Simulation summary

- Ca<sub>4</sub>Ni<sub>4</sub>Ga (space group C2/m): r2SCAN+rVV10 unit cell volume (18 atoms) 358.7 Å³